Simulation summary

r²SCAN gives cubic CrCoNiGa in #216 a plasma frequency of 2.17 eV, a rms Fermi velocity of 2.15 ×10⁵ m/s, a resistivity times mean free path of 24.5 ×10⁻¹⁶ Ω m² and a spin polarisation of current of 76 %. r²SCAN gives Hf2NiCu3In2 in P3m1 a plasma frequency of 3.30 eV, a rms Fermi velocity of 4.47 ×10⁵ m/s, a resistivity times mean free path of 21.6 ×10⁻¹⁶ Ω m², a lowest plasma frequency of 2.39 eV, a highest plasma frequency of 3.67 eV and a resistivity times mean free path along best axis of 18.1 ×10⁻¹⁶ Ω m². r²SCAN gives Sr2Au5Zn5 in Pmmm a plasma frequency of 6.04 eV, a rms Fermi velocity of 8.94 ×10⁵ m/s, a resistivity times mean free path of 13.0 ×10⁻¹⁶ Ω m², a lowest plasma frequency of 4.94 eV, a highest plasma frequency of 7.64 eV and a resistivity times mean free path along best axis of 8.66 ×10⁻¹⁶ Ω m². r²SCAN+rVV10 predicts that monoclinic Ta$_{2}$RhS$_{6}$ in #12 has a plasma frequency of 2.43 eV, a rms Fermi velocity of 4.52 ×10⁵ m/s, a resistivity times mean free path of 38.5 ×10⁻¹⁶ Ω m², a lowest plasma frequency of 0.32 eV, a highest plasma frequency of 4.04 eV and a resistivity times mean free path along best axis of 14.4 ×10⁻¹⁶ Ω m². r²SCAN predicts that rhombohedral CaNi$_{2}$Pt in #166 has a plasma frequency of 3.25 eV, a rms Fermi velocity of 3.29 ×10⁵ m/s, a resistivity times mean free path of 17.0 ×10⁻¹⁶ Ω m², a lowest plasma frequency of 3.12 eV, a highest plasma frequency of 3.32 eV and a resistivity times mean free path along best axis of 16.1 ×10⁻¹⁶ Ω m². r²SCAN gives Mn4Pt15Sn in P4/mmm a plasma frequency of 4.01 eV, a rms Fermi velocity of 3.69 ×10⁵ m/s, a resistivity times mean free path of 12.9 ×10⁻¹⁶ Ω m², a lowest plasma frequency of 3.21 eV, a highest plasma frequency of 4.35 eV and a resistivity times mean free path along best axis of 11.2 ×10⁻¹⁶ Ω m². r²SCAN gives Nb3Al3C in Fd-3m a plasma frequency of 2.55 eV, a rms Fermi velocity of 3.14 ×10⁵ m/s and a resistivity times mean free path of 24.9 ×10⁻¹⁶ Ω m². r²SCAN predicts that orthorhombic Y$_{2}$ScMg in #65 has a plasma frequency of 2.25 eV, a rms Fermi velocity of 2.32 ×10⁵ m/s, a resistivity times mean free path of 24.1 ×10⁻¹⁶ Ω m², a lowest plasma frequency of 2.05 eV, a highest plasma frequency of 2.50 eV and a resistivity times mean free path along best axis of 20.1 ×10⁻¹⁶ Ω m². r²SCAN gives orthorhombic YRu$_{2}$RhB$_{2}$ in #65 a plasma frequency of 4.22 eV, a rms Fermi velocity of 4.15 ×10⁵ m/s, a resistivity times mean free path of 12.4 ×10⁻¹⁶ Ω m², a lowest plasma frequency of 3.44 eV, a highest plasma frequency of 5.34 eV and a resistivity times mean free path along best axis of 8.24 ×10⁻¹⁶ Ω m². r²SCAN gives monoclinic PdZn$_{2}$ in #15 a plasma frequency of 6.53 eV, a rms Fermi velocity of 9.18 ×10⁵ m/s, a resistivity times mean free path of 11.9 ×10⁻¹⁶ Ω m², a lowest plasma frequency of 4.99 eV, a highest plasma frequency of 7.28 eV and a resistivity times mean free path along best axis of 10.2 ×10⁻¹⁶ Ω m². r²SCAN predicts that orthorhombic MoFe$_{14}$Ga in #65 has a plasma frequency of 3.25 eV, a rms Fermi velocity of 3.14 ×10⁵ m/s, a resistivity times mean free path of 17.0 ×10⁻¹⁶ Ω m², a lowest plasma frequency of 2.44 eV, a highest plasma frequency of 3.59 eV and a resistivity times mean free path along best axis of 12.8 ×10⁻¹⁶ Ω m². r²SCAN gives orthorhombic La$_{3}$Ag$_{3}$Ga$_{2}$ in #63 a plasma frequency of 2.47 eV, a rms Fermi velocity of 2.38 ×10⁵ m/s, a resistivity times mean free path of 21.5 ×10⁻¹⁶ Ω m², a lowest plasma frequency of 2.21 eV, a highest plasma frequency of 2.89 eV and a resistivity times mean free path along best axis of 16.5 ×10⁻¹⁶ Ω m². r²SCAN predicts that tetragonal TaFeRh$_{2}$ in #123 has a plasma frequency of 4.83 eV, a rms Fermi velocity of 5.64 ×10⁵ m/s, a resistivity times mean free path of 13.2 ×10⁻¹⁶ Ω m², a lowest plasma frequency of 4.64 eV, a highest plasma frequency of 5.19 eV and a resistivity times mean free path along best axis of 11.2 ×10⁻¹⁶ Ω m². r²SCAN+rVV10 predicts that trigonal Cu$_{3}$Bi in #164 has a plasma frequency of 6.18 eV, a rms Fermi velocity of 7.79 ×10⁵ m/s, a resistivity times mean free path of 10.4 ×10⁻¹⁶ Ω m², a lowest plasma frequency of 5.66 eV, a highest plasma frequency of 6.42 eV and a resistivity times mean free path along best axis of 9.88 ×10⁻¹⁶ Ω m². r²SCAN gives monoclinic Pd$_{2}$Au$_{3}$Al$_{2}$ in #12 a plasma frequency of 6.82 eV, a rms Fermi velocity of 10.4 ×10⁵ m/s, a resistivity times mean free path of 11.2 ×10⁻¹⁶ Ω m², a lowest plasma frequency of 6.19 eV, a highest plasma frequency of 7.81 eV and a resistivity times mean free path along best axis of 8.66 ×10⁻¹⁶ Ω m². r²SCAN gives orthorhombic ZrIrZn in #63 a plasma frequency of 4.97 eV, a rms Fermi velocity of 6.71 ×10⁵ m/s, a resistivity times mean free path of 14.3 ×10⁻¹⁶ Ω m², a lowest plasma frequency of 3.55 eV, a highest plasma frequency of 6.03 eV and a resistivity times mean free path along best axis of 10.8 ×10⁻¹⁶ Ω m². r²SCAN+rVV10 gives monoclinic AuSb$_{2}$As$_{2}$ in #12 a plasma frequency of 6.47 eV, a rms Fermi velocity of 11.3 ×10⁵ m/s, a resistivity times mean free path of 13.9 ×10⁻¹⁶ Ω m², a lowest plasma frequency of 3.22 eV, a highest plasma frequency of 7.64 eV and a resistivity times mean free path along best axis of 10.2 ×10⁻¹⁶ Ω m². r²SCAN predicts that triclinic ordered Hf$_{0.5}$Ti$_{0.5}$Nb$_{2}$ in #2 has a plasma frequency of 5.27 eV, a rms Fermi velocity of 3.88 ×10⁵ m/s, a resistivity times mean free path of 7.32 ×10⁻¹⁶ Ω m², a lowest plasma frequency of 4.41 eV, a highest plasma frequency of 5.78 eV and a resistivity times mean free path along best axis of 6.15 ×10⁻¹⁶ Ω m². r²SCAN gives monoclinic ScZr$_{3}$P$_{4}$ in #13 a plasma frequency of 4.47 eV, a rms Fermi velocity of 6.00 ×10⁵ m/s, a resistivity times mean free path of 16.1 ×10⁻¹⁶ Ω m², a lowest plasma frequency of 3.88 eV, a highest plasma frequency of 4.87 eV and a resistivity times mean free path along best axis of 14.0 ×10⁻¹⁶ Ω m². r²SCAN gives orthorhombic VCoB$_{2}$ in #62 a plasma frequency of 2.10 eV, a rms Fermi velocity of 1.57 ×10⁵ m/s, a resistivity times mean free path of 19.1 ×10⁻¹⁶ Ω m², a lowest plasma frequency of 1.77 eV, a highest plasma frequency of 2.33 eV and a resistivity times mean free path along best axis of 15.7 ×10⁻¹⁶ Ω m². r²SCAN predicts that monoclinic Y$_{2}$PtZn in #11 has a plasma frequency of 3.11 eV, a rms Fermi velocity of 3.34 ×10⁵ m/s, a resistivity times mean free path of 18.4 ×10⁻¹⁶ Ω m², a lowest plasma frequency of 2.65 eV, a highest plasma frequency of 3.34 eV and a resistivity times mean free path along best axis of 15.8 ×10⁻¹⁶ Ω m². r²SCAN+rVV10 predicts that trigonal As$_{2}$Se$_{3}$ in #163 has a plasma frequency of 0.78 eV, a rms Fermi velocity of 4.74 ×10⁵ m/s, a resistivity times mean free path of 398 ×10⁻¹⁶ Ω m², a lowest plasma frequency of 0.75 eV, a highest plasma frequency of 0.79 eV and a resistivity times mean free path along best axis of 387 ×10⁻¹⁶ Ω m². r²SCAN gives tetragonal Ni$_{9}$Sn$_{2}$Ge in #123 a plasma frequency of 1.79 eV, a rms Fermi velocity of 1.74 ×10⁵ m/s, a resistivity times mean free path of 33.2 ×10⁻¹⁶ Ω m², a lowest plasma frequency of 1.56 eV, a highest plasma frequency of 1.90 eV and a resistivity times mean free path along best axis of 30.3 ×10⁻¹⁶ Ω m². r²SCAN predicts that tetragonal Sr$_{2}$ScAu$_{3}$Sn$_{4}$ in #115 has a plasma frequency of 3.66 eV, a rms Fermi velocity of 5.95 ×10⁵ m/s, a resistivity times mean free path of 24.1 ×10⁻¹⁶ Ω m², a lowest plasma frequency of 1.48 eV, a highest plasma frequency of 4.36 eV and a resistivity times mean free path along best axis of 17.4 ×10⁻¹⁶ Ω m². r²SCAN predicts that tetragonal Sc$_{4}$AsTe$_{3}$ in #139 has a plasma frequency of 3.91 eV, a rms Fermi velocity of 5.46 ×10⁵ m/s, a resistivity times mean free path of 18.1 ×10⁻¹⁶ Ω m², a lowest plasma frequency of 1.97 eV, a highest plasma frequency of 4.58 eV and a resistivity times mean free path along best axis of 13.4 ×10⁻¹⁶ Ω m². r²SCAN predicts that Y3Zn2In3 in Cmcm has a plasma frequency of 2.55 eV, a rms Fermi velocity of 3.84 ×10⁵ m/s, a resistivity times mean free path of 30.7 ×10⁻¹⁶ Ω m², a lowest plasma frequency of 2.06 eV, a highest plasma frequency of 3.00 eV and a resistivity times mean free path along best axis of 22.8 ×10⁻¹⁶ Ω m². r²SCAN gives cubic ScRuRhGa in #216 a plasma frequency of 5.10 eV, a rms Fermi velocity of 4.89 ×10⁵ m/s and a resistivity times mean free path of 9.80 ×10⁻¹⁶ Ω m². r²SCAN predicts that orthorhombic Zr$_{3}$Ni$_{5}$ in #63 has a plasma frequency of 2.33 eV, a rms Fermi velocity of 2.18 ×10⁵ m/s, a resistivity times mean free path of 21.1 ×10⁻¹⁶ Ω m², a lowest plasma frequency of 2.15 eV, a highest plasma frequency of 2.50 eV and a resistivity times mean free path along best axis of 18.5 ×10⁻¹⁶ Ω m². r²SCAN predicts that hexagonal Sc$_{3}$Zn$_{2}$In$_{3}$ in #189 has a plasma frequency of 3.54 eV, a rms Fermi velocity of 4.13 ×10⁵ m/s, a resistivity times mean free path of 17.7 ×10⁻¹⁶ Ω m², a lowest plasma frequency of 3.19 eV, a highest plasma frequency of 4.15 eV and a resistivity times mean free path along best axis of 13.9 ×10⁻¹⁶ Ω m². r²SCAN predicts that monoclinic ordered Ba$_{0.5}$Sr$_{0.25}$Ca$_{0.25}$ in #10 has a plasma frequency of 1.84 eV, a rms Fermi velocity of 2.64 ×10⁵ m/s, a resistivity times mean free path of 42.2 ×10⁻¹⁶ Ω m², a lowest plasma frequency of 1.55 eV, a highest plasma frequency of 2.20 eV and a resistivity times mean free path along best axis of 31.1 ×10⁻¹⁶ Ω m². r²SCAN+rVV10 predicts that In2GaSe4 in I-42m has a plasma frequency of 3.11 eV, a rms Fermi velocity of 5.82 ×10⁵ m/s, a resistivity times mean free path of 31.3 ×10⁻¹⁶ Ω m², a lowest plasma frequency of 2.07 eV, a highest plasma frequency of 3.51 eV and a resistivity times mean free path along best axis of 26.0 ×10⁻¹⁶ Ω m². r²SCAN+U gives cubic SrCaTiNbO$_{6}$ in #216 a plasma frequency of 3.56 eV, a rms Fermi velocity of 5.24 ×10⁵ m/s, a resistivity times mean free path of 20.3 ×10⁻¹⁶ Ω m² and a spin polarisation of current of 16 %.